Calculated properties

Calculations on alpha-copper(I) tetrabromoaluminate [P$\bar{4}$2c, tetragonal] with DFT-r2SCAN yield a unit-cell volume (Z = 2) of 350.7 Å³.

Calculations on Li$_2$InSn [Fm$\bar{3}$m, cubic] with DFT-PBEsol yield a unit-cell volume (Z = 4) of 304.6 Å³ and a volume per atom of 19.04 Å³.

Calculations on YSBr [Pmmn, orthorhombic] with r2SCAN+D4 yield a unit-cell volume (Z = 2) of 178.3 Å³ and a volume per atom of 29.72 Å³.

Calculations on Hf$_4$Ge$_4$Se$_3$S [I4mm, tetragonal] with PET-OMat-S (machine-learned potential) yield a unit-cell volume (24 atoms) of 447.9 Å³.

Calculations on CaWO4 [I41/a] with PET-OMat-S (machine-learned potential) yield a unit-cell volume (Z = 4) of 325.7 Å³.

With DFT-PBEsol, we obtain for In$_2$NAs [P3m1, trigonal] a unit-cell volume (Z = 1) of 85.08 Å³ and a volume per atom of 21.27 Å³.

With RPBE, we obtain for HfZrWN$_3$ [P3m1, trigonal] a unit-cell volume (6 atoms) of 68.68 Å³ and a volume per atom of 11.45 Å³.

Calculations on Ti6Co5Ni [Immm] with EAM (force field) yield a unit-cell volume of 340.2 Å³ and a number of formula units Z of 2.